Calculations on O-site C (C_O) in Pr2(HPO3)3·H2O [P21/c, No. 14] (4e site (0.34, 0.12, 0.8), in equilibrium with the decomposition products of the host) with r2SCAN with HSE06 band edges yield a formation energy with Fermi level in mid gap of 4.19 eV.

Calculations on the rubidium gold selenide Rb3AuSe2 [R-3c, No. 167] with r2SCAN+rVV10 yield an electron density of states mass of 0.48 m_e, an effective density of conduction states at 300 K of 8.3e+18 per cm³, a distance to the next conduction band of 0.94 eV, a hole mass of 9.3 m_e, a hole density of states mass of 13 m_e and an effective density of valence states at 300 K of 1.1e+21 per cm³.

With r²SCAN, we obtain for the neodymium titanium germanide NdTiGe [P4/nmm, No. 129] an electrons per atom (filled shells, Nd 5d) of 2.2, a band centre from the Fermi level (filled shells, Nd 5d) of -1.56 eV, an electrons per atom (filled shells, Ti 3d) of 2.8, a band centre from the Fermi level (filled shells, Ti 3d) of -1.25 eV, an electrons per atom (filled shells, Ge 4s) of 1.4 and a band centre from the Fermi level (filled shells, Ge 4s) of -8.35 eV.

Calculations on Y5CoAg4 intermetallic [P4/mmm, No. 123] with r²SCAN yield an elastic constant (C11) of 109 GPa, an elastic constant (C12) of 48.9 GPa, an elastic constant (C13) of 56.6 GPa, an elastic constant (C33) of 110 GPa, an elastic constant (C44) of 35.4 GPa and an elastic constant (C66) of 34.6 GPa.